With DFT-r2SCAN, we obtain for In2Ga3N5 (Cmc21) a mean atomic volume of 13 Å³/atom.